DFT results

Within isotropic Eliashberg theory in r2SCAN, Rh4GeAs3 in No. 6 is found to have a superconducting critical temperature T_c (isotropic Migdal–Eliashberg, r2SCAN) of 1.8 K.